Computed values

Calculations on Ca2Ga2Zn in Cmcm, #63 with r2SCAN+rVV10 yield a unit cell volume (20 atoms) of 453.0 Å³. Calculations on BrNO in Pnma, #62 with optB86b-vdW yield a unit-cell volume (12 atoms) of 246.5 Å³ and a volume per atom of 20.54 Å³. Calculations on HSiTe in P6_4, #172 with r²SCAN yield a unit cell volume (Z = 6) of 582.5 Å³. With PET-OMAD-S (machine-learned potential), we obtain for cubic RuSe2 a unit-cell volume (Z = 4) of 206.8 Å³ and a volume per atom of 17.24 Å³. Calculations on ordered AgCuAl2.5In1.5 in Fmm2, #42 with vdW-DF2 yield a cell volume (48 atoms) of 1056 Å³. With HSE12, we obtain for Ag8Zr in I4/mmm, #139 a conventional cell volume of 328.5 Å³ and a number of formula units Z of 2. With rVV10, we obtain for S2TlY in R-3m, #166 a cell volume V (hexagonal axes, 12 atoms) of 318.5 Å³. With r²SCAN, we obtain for gamma-Ge3N4 in Fd-3m, #227 a unit-cell volume (Z = 8) of 554.4 Å³. With GGA-PBEsol, we obtain for SSc in P6_3/mmc, #194 a conventional cell volume of 137.1 Å³ and a number of formula units Z of 4. With HSE, we obtain for O4SiTi in P6_3mc, #186 a unit cell volume (12 atoms) of 243.7 Å³. With HSE, we obtain for namansilite (MnNaO6Si2) a conventional cell volume (40 atoms) of 426.0 Å³ and a volume per atom of 10.65 Å³. Calculations on HgI4SnTl2 in C2/m, #12 with r²SCAN yield a cell volume V of 637.6 Å³ and a number of formula units Z of 2.